We ran r2SCAN+rVV10 with HSE06 band edges on C12H18Br4 (space group #9) and found that its E_C − E_F at the n-type dopability limit is 2.82 eV.
When ScSe2 (space group #12) is calculated with r2SCAN with HSE06 band edges, the E_C − E_F at the n-type dopability limit is 0.17 eV.